DFT results

Within r²SCAN+U, the (110) surface of CaNiSi2O6 (C2/c) (remark: with the H2O split) is found to have an Ead of H2O on a metal(loid) cation of -2.06 eV.

Within r²SCAN+U, the (100) facet of UGeO4 (I41/amd) (on: cation) is found to have an Ead of H2O on a metal(loid) cation of -0.71 eV.